Computed values

formula  symmetry  functional  result
orthorhombic SrPd4Si  Pmma  DFT-r2SCAN  average Bader charge of Sr 1.36 e; average Bader charge of Pd -0.52 e; average Bader charge of Si 0.73 e
KSbO3  R-3  DFT-r2SCAN  average Bader charge of K 0.87 e; average Bader charge of Sb 3.01 e; average Bader charge of O -1.29 e
orthorhombic SmNiGa4  Cmcm  DFT-r2SCAN  average Bader charge of Sm 1.44 e; average Bader charge of Ni -0.72 e; average Bader charge of Ga -0.18 e
rhombohedral Mg2SbSe  R-3m  DFT-r2SCAN  average Bader charge of Mg 1.63 e; average Bader charge of Sb -1.53 e; average Bader charge of Se -1.73 e
hexagonal CsNiH3  P6_3/mmc  DFT-r2SCAN  average Bader charge of Cs 0.78 e; average Bader charge of Ni 0.43 e; average Bader charge of H -0.40 e
BaPd2P3  P21/c  DFT-r2SCAN  average Bader charge of Ba 1.44 e; average Bader charge of Pd -0.22 e; average Bader charge of P -0.34 e
orthorhombic Na3TlAs2  Ibam  r²SCAN+rVV10  average Bader charge of Na 0.81 e; average Bader charge of Tl 0.16 e; average Bader charge of As -1.30 e
tetragonal Y2FeAu  P4/mmm  DFT-r2SCAN  average Bader charge of Y 1.52 e; average Bader charge of Fe -1.37 e; average Bader charge of Au -1.67 e
trigonal V5S8  P312  r²SCAN+rVV10  average Bader charge of V 1.44 e; average Bader charge of S -0.90 e
apatite-type Pb5(PO4)3F  -  DFT-r2SCAN  average Bader charge of Pb 1.54 e; average Bader charge of P 3.84 e; average Bader charge of O -1.53 e; average Bader charge of F -0.81 e
rhombohedral Sc3TaFe8  R3m  DFT-r2SCAN  average Bader charge of Sc 1.44 e; average Bader charge of Ta 0.63 e; average Bader charge of Fe -0.62 e
monoclinic Pd2GaSb  P2_1/c  DFT-r2SCAN  average Bader charge of Pd -0.46 e; average Bader charge of Ga 0.53 e; average Bader charge of Sb 0.39 e
Ru2HfGe  Fm-3m  DFT-r2SCAN  average Bader charge of Ru -0.83 e; average Bader charge of Hf 1.62 e; average Bader charge of Ge 0.04 e
hexagonal YHf2Cu6  P6/mmm  DFT-r2SCAN  average Bader charge of Y 1.53 e; average Bader charge of Hf 1.50 e; average Bader charge of Cu -0.76 e
LaNiCu2Al4  R-3m  DFT-r2SCAN  average Bader charge of La 1.28 e; average Bader charge of Ni -2.13 e; average Bader charge of Cu -1.69 e; average Bader charge of Al 1.06 e
Cs2AgPdF6  Fm-3m  DFT-r2SCAN  average Bader charge of Cs 0.92 e; average Bader charge of Ag 0.97 e; average Bader charge of Pd 1.46 e; average Bader charge of F -0.71 e